Task: estimate the vdW-DF3-opt2 result for Cd3SeC3 (space group P-6m2).
Answer: cell volume per atom 16.7 Å³/atom